{"formula": "rhombohedral Zn3Al2Te6", "sg": "#146", "xc": "HSEsol", "calculated electronic band gap [eV]": 2.44}